- Sr₀.₅Ca₀.₅Hf₀.₂₅Sn₀.₇₅O₃–PbSn₀.₇₅Hf₀.₂₅O₃ heterointerface grown on SrHfO₃(001): a dielectric-dependent hybrid with spin–orbit coupling valence band offset Ev(Sr₀.₅Ca₀.₅Hf₀.₂₅Sn₀.₇₅O₃) − Ev(PbHf₀.₂₅Sn₀.₇₅O₃) -1.208 eV, calculated Eg(Sr₀.₅Ca₀.₅Hf₀.₂₅Sn₀.₇₅O₃) 5.184 eV, calculated Eg(PbHf₀.₂₅Sn₀.₇₅O₃) 3.758 eV